DFT results

[DFT (r2SCAN)] AuRbSe in Cmcm, on the lattice of CsAuSe: ⟨dNN⟩ = 2.808 Å, average distance from the Rb site to its 13 nearest neighbors = 3.955 Å
[DFT (r2SCAN)] Cu2BrI, sheet: ⟨dNN⟩ = 2.508 Å, distance between the outermost atomic planes = 3.686 Å, lattice parameter a = 4.037 Å, average distance from the Cu site to its 7 nearest neighbors = 2.629 Å
[DFT (r2SCAN)] Ir7Ge3Si in P-6m2, on the lattice of Pt7Ge3Si: ⟨dNN⟩ = 2.510 Å, average distance from the Ir site to its first coordination shell = 2.853 Å
[hybrid DFT (HSE06)] Mg3Sr2BaO6 in C2, +3% shear strain between [100] and [010]: ⟨dNN⟩ = 2.088 Å, smallest first-neighbour distance of strontium = 2.491 Å, maximum distance from Sr to its first-shell neighbors = 2.540 Å
[DFT (r2SCAN)] Ru2CaSrO6 in P4/mmm, on the lattice of SrCaSn2O6: ⟨dNN⟩ = 2.188 Å, average distance from the Ru site to its 6 nearest neighbors = 2.023 Å
[DFT-PBEsol] NdCuAl3 in I4mm, (100) surface, 4.2 Å film: ⟨dNN⟩ = 2.554 Å, film thickness t from the outermost nuclear positions = 2.492 Å, minimum interatomic distance = 2.396 Å
[r2SCAN+D3(BJ)] 2H-tantalum disulfide, +3% uniaxial strain along [11-20], other dimensions held: ⟨dNN⟩ = 2.464 Å, smallest first-neighbour distance of sulfur = 2.464 Å, maximum distance from S to its first-shell neighbors = 2.487 Å
[hybrid DFT (HSE06)] RbBr3 in P-1, on the lattice of KBr3: ⟨dNN⟩ = 2.750 Å, average distance from the Rb site to its 8 nearest neighbors = 3.524 Å